Simulation summary

r2SCAN meta-GGA run on LiPu4Ir3 (Im-3m) finished: magnetic moment = 2.51 Bohr magnetons per atom
r2SCAN+rVV10 run on C2/m NbTe2(10-1) on Pnma BaI2(101) finished: minimum interfacial distance = 3.61 Å, interface dipole potential = -0.31 eV
HSE06 hybrid DFT run on monoclinic hafnium(IV) oxide (P2_1/c), N at an interstitial site next to N at an interstitial site finished: metastable transition level ε(2+/+) measured from the VBM = 2.54 eV, metastable transition level ε(2+/+) measured down from the CBM = 3.14 eV, metastable transition level ε(+/0) measured from the VBM = 1.26 eV, metastable donor ionization energy (+/0) = 4.43 eV, metastable transition level ε(2−/3−) measured from the VBM = 4.24 eV, metastable transition level ε(2−/3−) measured down from the CBM = 1.44 eV
r2SCAN meta-GGA run on SmScO3 (Pnma) finished: VB1–VB2 splitting = 0.00 eV
r2SCAN+rVV10 run on SrScInCl6 (P-31c) finished: 3d-projected electron count per Sc site in the occupied bands = 1.5, 5s-projected electron count per In site in the occupied bands = 2.0, centroid of the occupied In 5s PDOS (E_VBM = 0) = -1.89 eV, 5p-projected electron count per In site in the occupied bands = 0.7, 3p-projected electron count per Cl site in the occupied bands = 5.6, centroid of the occupied Cl 3p PDOS (E_VBM = 0) = -2.88 eV
r2SCAN+U shifted to the HSE06 gap run on Na2CoV2O4F6·2H2O (P2_1/c) finished: direct optical absorption onset E_onset at 1 μm⁻¹ = 3.51 eV, calculated absorption onset relative to the band gap = 0.11 eV, direct optical absorption onset E_onset at 10 μm⁻¹ = 3.87 eV, linear absorption coefficient (direct transitions, 589 nm) = 0.00 per μm, theoretical maximum power conversion efficiency of a 0.5 μm thick solar cell from direct absorption = 1.2 %
r2SCAN meta-GGA run on Hf3Co2 (C2/m) finished: ⟨q_Bader⟩(Hf) = 1.09 e, ⟨q_Bader⟩(Co) = -1.63 e
r2SCAN meta-GGA run on Ti2Pd2Sn (Cmcm) finished: density of states at the Fermi energy including spin-orbit interaction = 0.51 per eV per atom
r2SCAN meta-GGA run on AcH3F6 (R3m) finished: avg. Bader vol. (Ac) = 20.7 Å3, avg. Bader vol. (H) = 0.9 Å3, avg. Bader vol. (F) = 17.0 Å3
HSE06 hybrid DFT run on C10H14N8NiO2 (C2/m) finished: calculated Eg (direct) = 5.25 eV
r2SCAN+rVV10 run on C15H11NO (P-1) finished: electron effective mass at 24° from the normal to the bc plane = 2.9 m_0, electron effective mass at 6° from [1−10] = 4.1 m_0
r2SCAN+D3(BJ)+SOC run on ordered Cd0.25Zn0.75S0.75Se0.25 (Pma2), Al substituting for Cd, 1 in 4 (remark: doubtful: it includes the strain energy of another functional's geometry) finished: substitution energy E_sub = 0.67 eV
HSE06 hybrid DFT run on Cs2TbHoS4 (P-3m1) (remark: 4f levels left out) finished: calculated energy gap = 3.06 eV
r2SCAN meta-GGA run on ordered ZnGa0.5Al1.5 (P6_3/mmc) finished: bulk modulus K = 85 GPa
r2SCAN meta-GGA run on Ba2MgAu3Ge4 (P-4m2) finished: reflection dip wavelength λ_dip = 510 nm, reflectance at the dip = 40 %
r2SCAN meta-GGA run on Bi4V2O11 (Cm) finished: ε_inf = 5.14, vibrational part of the static dielectric constant = 19.8, refractive index = 2.27, double refraction = 0.101, electronic zero-frequency reflectivity R(0) = 0.150, electronic polarizability αe = 35.5 Å³ per formula unit; vs observed: Bi2VO5.5 (alloy): refractive index 2.42 (visible range, exact wavelength not stated; sol-gel film annealed at 650 C, spectroscopic ellipsometry)